ScAuZn (P6̄2m) was studied in DFT (r2SCAN), where its colour CIELAB (L*) equals 82, its colour CIELAB (a*) equals 1, its colour CIELAB (b*) equals 8 and its colour CIELAB (C*) equals 8.
Within DFT (r2SCAN), PdAuBi (Cmcm) is found to have a colour CIELAB (L*) of 85, a colour CIELAB (a*) of -2, a colour CIELAB (b*) of 3 and a colour CIELAB (C*) of 3.
TiRuSb (Pnma) was studied in DFT (r2SCAN), where its colour CIELAB (L*) equals 78, its colour CIELAB (a*) equals -1, its colour CIELAB (b*) equals 1 and its colour CIELAB (C*) equals 2.
La₈Mg₂Al (C2/m) was studied in DFT (r2SCAN), where its colour CIELAB (L*) equals 86, its colour CIELAB (a*) equals -1, its colour CIELAB (b*) equals 2 and its colour CIELAB (C*) equals 2.
Sr2Pt8P (Amm2) was studied in DFT (r2SCAN), where its colour CIELAB (L*) equals 82, its colour CIELAB (a*) equals 0.00, its colour CIELAB (b*) equals 5 and its colour CIELAB (C*) equals 5.
HfZrNi (Fmmm) was studied in DFT (r2SCAN), where its colour CIELAB (L*) equals 82, its colour CIELAB (a*) equals 1, its colour CIELAB (b*) equals 5 and its colour CIELAB (C*) equals 5.
LaCuAl (P6̄2m) was studied in DFT (r2SCAN), where its colour CIELAB (L*) equals 81, its colour CIELAB (a*) equals -1, its colour CIELAB (b*) equals 2 and its colour CIELAB (C*) equals 3.
Within DFT (r2SCAN), HfIr₂Pt (P4/mmm) is found to have a colour CIELAB (L*) of 73, a colour CIELAB (a*) of 7, a colour CIELAB (b*) of -5 and a colour CIELAB (C*) of 9.